Simulation summary

Compound, Space group, Functional, Result
ZnCr2O4 (zinc chromite), Fd-3m, r2SCAN+U, root-mean-square displacement of Zn along one axis at 298 K 0.069 Å; root-mean-square displacement of Cr along one axis at 298 K 0.056 Å; root-mean-square displacement of O along one axis at 298 K 0.066 Å
YMgAg, P-62m, r²SCAN, root-mean-square displacement of Y along one axis at 298 K 0.107 Å; root-mean-square displacement of Mg along one axis at 298 K 0.110 Å; root-mean-square displacement of Ag along one axis at 298 K 0.110 Å
Zr4N3, C2/m, r²SCAN, root-mean-square displacement of Zr along one axis at 298 K 0.056 Å; root-mean-square displacement of N along one axis at 298 K 0.065 Å
Mg3Nb2O8, Cmce, r²SCAN, root-mean-square displacement of Mg along one axis at 298 K 0.076 Å; root-mean-square displacement of Nb along one axis at 298 K 0.064 Å; root-mean-square displacement of O along one axis at 298 K 0.083 Å
CaY2Se4, Imma, r2SCAN+rVV10, root-mean-square displacement of Ca along one axis at 298 K 0.099 Å; root-mean-square displacement of Y along one axis at 298 K 0.091 Å; root-mean-square displacement of Se along one axis at 298 K 0.093 Å
LiScPdGe, F-43m, r²SCAN, root-mean-square displacement of Li along one axis at 298 K 0.119 Å; root-mean-square displacement of Sc along one axis at 298 K 0.079 Å; root-mean-square displacement of Pd along one axis at 298 K 0.084 Å; root-mean-square displacement of Ge along one axis at 298 K 0.077 Å
Ti2Ni2GeSb, I-42d, r²SCAN, root-mean-square displacement of Ti along one axis at 298 K 0.070 Å; root-mean-square displacement of Ni along one axis at 298 K 0.071 Å; root-mean-square displacement of Ge along one axis at 298 K 0.069 Å; root-mean-square displacement of Sb along one axis at 298 K 0.064 Å
zinc orthosilicate-V, -, r²SCAN, root-mean-square displacement of Zn along one axis at 298 K 0.077 Å; root-mean-square displacement of Si along one axis at 298 K 0.059 Å; root-mean-square displacement of O along one axis at 298 K 0.073 Å